1. C14H11Cl3N4O2 [P-1]: r2SCAN+rVV10 energy spacing of the two uppermost valence bands 0.00 eV
2. hexagonal Y2Cu2Te [No. 187]: DFT (r2SCAN) TCR at 300 K 0.35 % per K, electrical resistivity at 77 K 9.1 uOhm cm, electrical resistivity ρ at 300 K of a 8 nm wire oriented along the most favourable of the three axes 46 uOhm cm, current-weighted carrier mean free path ℓ (300 K) 5.0 nm, Drude scattering time τ at 300 K 9.9 fs, κ_e (Wiedemann–Franz, 300 K) 16 W m⁻¹ K⁻¹
3. monoclinic Y5HfP6 [No. 12]: DFT (r2SCAN) plasma energy 3.41 eV, root-mean-square Fermi velocity 7.67 ×10⁵ m/s, resistivity–mean free path product (ρλ) 33.1 ×10⁻¹⁶ Ω m², lowest Drude plasma frequency 3.31 eV, largest intraband plasma frequency 3.56 eV, resistivity × MFP along the best axis 30.2 ×10⁻¹⁶ Ω m²
4. tetragonal MgZr6In [No. 123]: DFT (r2SCAN) mean Bader atomic volume of magnesium 6.7 Å³, mean Bader atomic volume of zirconium 24.0 Å³, mean Bader atomic volume of indium 28.7 Å³
5. rhombohedral MgZnS2 [No. 160]: r2SCAN+SOC r2SCAN gap with SOC 3.01 eV
6. monoclinic PaVCl6 [No. 12]: r2SCAN+U+rVV10 in-plane electron mass 2.2 m_e, m_e* (DOS) 8.5 m_e, CB effective density of states at 300 K 6.2e+20 cm^-3, energy separation to the next conduction band of the same spin 0.08 eV, energy of the opposite-spin conduction band minimum above the CBM 0.45 eV, hole density-of-states effective mass 23 m_e
7. SrMg2P2 [P-3m1], +0.8% uniaxial strain along [0001]: DFT-LDA E_strain 0.420 meV atom⁻¹, uniaxial stress (+ tensile, − compressive) 0.763 GPa
8. orthorhombic K2Ag2TiS4 [No. 21]: hybrid DFT (HSE06) effective mass of electrons 0.83 m_e
9. trigonal Au2ZnGa2 [No. 164]: hybrid DFT (HSE06) (remark: without LO-TO splitting) maximum zone-center phonon frequency (no LO-TO splitting) 225 1/cm
10. cubic RbAg3Cd4F12 [No. 204]: r2SCAN+SOC valence-band spin-orbit splitting Δ_SO 0.002 eV, magnitude of the valence-band spin splitting 0.00 meV, spin-splitting parameter α of the valence band 0.00 eV Å, magnitude of the conduction-band spin splitting 0.00 meV, CB spin-splitting coefficient α 0.00 eV Å
11. ZrF4 [P21/c], interstitial Zr, in the growth that favours it most: r2SCAN with HSE06 band edges (remark: further charges may be stable) midgap formation energy -6.25 eV
12. cubic Ti3ZnN [No. 221], scandium dissolved at low concentration: DFT (r2SCAN) (remark: it replaces Ti) solution energy referenced to the solute chemical potential at saturation 0.30 eV, volume change 4.6 Å³ per solute atom